Computed values

## Zn7Sn3 (space group C2/m)
GGA-PBEsol results
average nearest-neighbor distance at the 12-coordinate Zn site: 3.008 Å